Crystal & Space group & System & Method & Remark & Result \\
\hline
L21 Ni2MnGa (111) & - & terminated by a half layer of Mn over Ni & r2SCAN meta-GGA & - & displacement of surface manganese atoms away from the middle of the slab -0.08 Å \\
C6Al2Cl10N2S4 & P-1 & at 2 GPa & GLLB-SC & doubtful & hole eff. mass (directional harmonic avg.) 4.717 m_e \\
HgGa4P4S & R3m & - & PET-OMAD-S (machine-learned potential) & - & softest optical mode frequency at q = 0 (negative if unstable) 28.29 cm-1; κ_l,avg (300 K) 8.549 W m⁻¹ K⁻¹; lattice thermal conductivity perpendicular to the c axis at room temperature 11.48 W m⁻¹ K⁻¹; phonon thermal conductivity along the c-axis at room temperature 2.693 W m⁻¹ K⁻¹; average lattice thermal conductivity of the isotopically pure crystal at room temperature 8.928 W m⁻¹ K⁻¹ \\
KSbI4 & C2/m & +1.5% biaxial strain in the (100) plane & rev-vdW-DF2 & - & strain energy E_s 1.166 meV atom⁻¹; mean in-plane stress σ_∥ (positive = tensile) 0.293 GPa \\
La5RuSn2 (010) & Pbam & terminated by La over Sn & r2SCAN meta-GGA & - & work function 2.85 eV \\
CsLaO2 & P6_3/mmc & - & RS-DDH & - & computed energy band gap 4.91 eV \\
Cr3Si-type Nb3Al & - & - & r2SCAN meta-GGA & - & magnetization M 0.00 Bohr magnetons per atom \\
Rb2LiNp2S6 & C2/m & - & r2SCAN+rVV10 & - & largest sphere-integrated spin magnetic moment 2.64 μB \\